We ran r²SCAN+rVV10 on Ba3 Bi1 Br3 in No. 221 and found that its electron band mass is 0.49 mₑ.

When scandium triiodide (ScI₃) in No. 194 is calculated with r²SCAN+D4, the electron band mass is 1.04 mₑ.

We ran r²SCAN+D3(BJ) on cubic lithium sulphide and found that its electron band mass is 0.39 mₑ.

We ran DFT-PBEsol on dolomite CaMgC2O6 in R-3 (at 3 GPa) and found that its electron band mass is 2.09 mₑ.

We ran DFT-PBEsol on half-Heusler ScNiSb in F-43m (+1% biaxial strain in the (111) plane) (remark: doubtful: the gap is so narrow that the bands may be inverted) and found that its electron band mass is 0.82 mₑ.

When Pb1 S2 Zn1 in No. 115 is calculated with DFT-r2SCAN, the electron band mass is 0.36 mₑ.

When boron nitride (BN) in No. 187 ((0001) in-plane biaxial strain of -3%) is calculated with non-SCC DFTB+LJ (tight binding) (remark: doubtful), the electron band mass is 0.70 mₑ.

When Al3 As2 Sb1 in No. 119 is calculated with WC (remark: doubtful), the electron band mass is 0.13 mₑ.

We ran DFT-PBEsol on In2 N8 Si3 Zn3 in No. 6 (-1.5% uniaxial deformation along [100]) and found that its electron band mass is 0.22 mₑ.

When Sn3S2Se4 in Cm is calculated with DFT (LDA), the electron band mass is 0.26 mₑ.

When NaNCO in R3m is calculated with MS2, the electron band mass is 0.63 mₑ.

We ran DFT-r2SCAN on zinc-blende beryllium sulphide (+2.4% axial strain along [111] at fixed cross-section) and found that its electron band mass is 0.37 mₑ.

When Ni2 Sn2 Ti1 Zr1 in No. 115 is calculated with LAK, the electron band mass is 0.70 mₑ.

When GeSiC2 in R3m (+0.8% biaxial strain in the (0001) plane) is calculated with DFT-PBEsol, the electron band mass is 0.30 mₑ.

We ran DFT (LDA) on Al2 B1 P3 in No. 119 (+1% axial strain along [100] at fixed cross-section) and found that its electron band mass is 0.33 mₑ.

We ran DFT-PBEsol on rock-salt BaS in Fm-3m (+1% biaxial strain in the (001) plane) (remark: doubtful) and found that its electron band mass is 0.43 mₑ.

We ran DFT-r2SCAN on Al5 As2 P1 Sb2 in No. 8 (-1.2% uniaxial deformation along [001]) and found that its electron band mass is 0.36 mₑ.

When YGaN2 in P3m1 (-2% biaxial strain in the (0001) plane) is calculated with GLLB-SC, the electron band mass is 0.20 mₑ.

We ran DFT-r2SCAN on Ac2 O6 Te1 Th2 in No. 139 and found that its electron band mass is 0.82 mₑ.

We ran DFT-PBEsol on Ge3 Si1 in No. 115 (remark: doubtful: the gap is so narrow that the bands may be inverted) and found that its electron band mass is 0.10 mₑ.

We ran r²SCAN+rVV10 on Ge1 Hg1 Se4 Zn1 in No. 82 and found that its electron band mass is 0.14 mₑ.

When Ba1 In2 Te4 in No. 40 is calculated with r²SCAN+rVV10, the electron band mass is 0.43 mₑ.

We ran GLLB-SC on Al1 As2 B1 in No. 156 (remark: doubtful) and found that its electron band mass is 0.26 mₑ.

We ran DFT-PBEsol on aluminium arsenide (AlAs) ((110) plane strained biaxially by -2.4%, remaining dimensions unchanged) (remark: doubtful: the result may have an error that comes from the set-up or the analysis) and found that its electron band mass is 0.31 mₑ. As measured, unstrained AlAs (F-43m) has an electron mass of 0.71 m_e (density-of-states, X minimum).

We ran DFT (LDA) on indium(III) phosphide (InP) ((111) in-plane biaxial strain of +1%) and found that its electron band mass is 0.03 mₑ. Experimentally, unstrained InP (zincblende, F-43m) has an electron mass of 0.077 m_e (300 K).

When CsCl-type caesium bromide in No. 221 is calculated with DFT-PBE, the electron band mass is 0.32 mₑ.

When cristobalite-like boron orthophosphate ((100) in-plane biaxial strain of +2%) is calculated with DFT-PBEsol, the electron band mass is 0.58 mₑ.

We ran DFT-PBEsol on cassiterite (stannic oxide) and found that its electron band mass is 0.18 mₑ. Experimentally, it has an electron mass of 0.3 m_e (density-of-states).

When Ga1 In1 N2 in No. 156 is calculated with LDA (VWN), the electron band mass is 0.06 mₑ.

We ran PBEsol+D3(BJ) on Bi2 Ca1 Mg2 in No. 164 (remark: doubtful) and found that its electron band mass is 0.05 mₑ.

We ran PW91 on Mg4 S2 Se1 Te1 in No. 8 and found that its electron band mass is 0.24 mₑ.

We ran DFT-r2SCAN on Ag2 Se4 Si1 Sr1 in No. 23 and found that its electron band mass is 0.23 mₑ.